Crystal	Space group	Method	Remark	Result
Ag2Cr3Se6Te	P-62m	PBEsol	-	unit cell volume 228.3 Å³; number of formula units Z 1
Mn3Co	P4/mmm	PBE	doubtful	volume of the conventional unit cell 46.73 Å³; number of formula units Z 1; volume per atom 11.68 Å³
AgLaYZn	F-43m	r2SCAN	-	volume of the conventional unit cell 406.3 Å³; number of atoms in the cell 16
B2Mo2W	P4/mbm	PET-MAD-S 1.6 (machine-learned potential)	-	volume of the conventional unit cell (10 atoms) 114.7 Å³
Ni2Se3Ta	P21/m	r2SCAN+rVV10	-	cell volume V (Z = 2) 230.5 Å³
Al2BaO6Sn	R3	MACE-MPA-0 (machine-learned potential)	-	unit cell volume (hexagonal axes) 353.9 Å³; number of formula units Z 3
As6Ga7N	I-4m2	PET-MAD-S 1.6+D3(BJ) (machine-learned potential)	-	unit cell volume (28 atoms) 573.7 Å³
Ag6GaZn2	C2/c	r2SCAN	-	unit-cell volume 595.1 Å³; number of atoms in the cell 36
Zr4Pd5In	P4/mmm	HISS	-	unit-cell volume (Z = 1) 184.9 Å³
AsBaLi2P	I4mm	r2SCAN	-	volume of the conventional unit cell 209.6 Å³; number of atoms in the cell 10
Al3P2As	I-4m2	PET-OMat-S (machine-learned potential)	-	conventional cell volume 260.7 Å³; number of formula units Z 2; volume per atom 21.72 Å³
Cu2K2S4Th	C2/m	PET-OMat-S (machine-learned potential)	-	volume of the conventional unit cell 422.0 Å³; number of formula units Z 2; volume per atom 23.44 Å³
In2MgN4Si	I-42m	r2SCAN	-	volume of the unit cell 206.7 Å³; number of atoms in the cell 16; volume per atom 12.92 Å³
Bi2MnO9Pb3	P-3m1	CHGNet 0.3.0 (machine-learned potential)	-	volume of the conventional unit cell (Z = 1) 227.2 Å³; volume per atom 15.15 Å³
IrNbO7Ta	P1	r2SCAN+rVV10	-	cell volume (20 atoms) 230.8 Å³
BiBrO2Sr	P21/m	r2SCAN+D3(BJ)-ATM	-	cell volume 228.3 Å³; number of atoms in the cell 10; volume per atom 22.83 Å³
rock-salt LaS	-	r2SCAN	-	unit cell volume 203.5 Å³; number of atoms in the cell 8; volume per atom 25.44 Å³
FeNi	C2/m	PET-OMat-S (machine-learned potential)	-	volume of the unit cell (8 atoms) 84.45 Å³
O3PtSr	Pnma	r2SCAN	-	volume of the conventional unit cell (20 atoms) 250.4 Å³
Br2ClCsSn	Pnma	r2SCAN+rVV10	-	unit cell volume (20 atoms) 729.6 Å³; volume per atom 36.48 Å³
F3Mn2O3Ta	P21	r2SCAN+U	-	volume of the unit cell 229.7 Å³; number of atoms in the cell 18
As2CdTh	P3m1	r2SCAN+rVV10	-	volume of the unit cell (4 atoms) 112.6 Å³
CaZn2	Imma	r2SCAN+D3	-	unit cell volume (Z = 4) 241.0 Å³; volume per atom 20.08 Å³
ordered CdS0.5Se0.5	R3m	PBE+D3	-	unit cell volume (hexagonal axes) 324.1 Å³; number of atoms in the cell 12